Computed values

Task: estimate the r2SCAN meta-GGA result for AlB2-type hafnium diboride (P6/mmm) ([1-100] axis strained uniaxially by +3%).
Answer: average Poisson strain -0.456 %

Task: estimate the r2SCAN meta-GGA result for tetragonal Au8In (I4/mmm) ([110] axis strained uniaxially by -2.25%).
Answer: average Poisson strain 1.104 %

Task: estimate the r2SCAN meta-GGA result for hexagonal Hf6PtAl2 (P-62m) ([1-100] axis strained uniaxially by +0.8%).
Answer: average Poisson strain -0.245 %

Q: What does r²SCAN+D3(BJ) give for rhombohedral In3Te4 (R-3m) ([1-100] axis strained uniaxially by -1.6%)?
A: The average Poisson strain is 0.503 %.